DFT results

Calculations on orthorhombic Sn3Se3S (Cmcm) with r²SCAN+rVV10 yield a states at Fermi level with spin-orbit coupling of 0.43 per eV per atom. With DFT (r2SCAN), we obtain for tetragonal ErCuSb2 (P4/nmm) a states at Fermi level with spin-orbit coupling of 0.31 per eV per atom. With DFT (r2SCAN), we obtain for BaIrGa2 (P63/mmc) a states at Fermi level with spin-orbit coupling of 0.67 per eV per atom. With r²SCAN+rVV10, we obtain for VTe2 (P-6m2) a states at Fermi level with spin-orbit coupling of 0.19 per eV per atom. Calculations on rhombohedral K4U3ZrSe8 (R-3m) with r²SCAN+rVV10 yield a states at Fermi level with spin-orbit coupling of 0.35 per eV per atom. With DFT (r2SCAN), we obtain for Mg6Pt5 (Cmmm) a states at Fermi level with spin-orbit coupling of 0.31 per eV per atom and a cohesive energy with spin-orbit coupling of 4.06 eV/atom. With DFT (r2SCAN), we obtain for monoclinic W2MoAl8 (C2/m) a states at Fermi level with spin-orbit coupling of 0.06 per eV per atom. Calculations on cubic NiHg (Pm-3m) with DFT (r2SCAN) yield a states at Fermi level with spin-orbit coupling of 0.59 per eV per atom.